First-principles data

At the Meep, on r2SCAN level, tetragonal LuHfPt2Sn2 (I-42d) shows a contrast of the mask's dense lines of 94.1 % and a mask's difference in best focus between two pitches of 6.2 nm.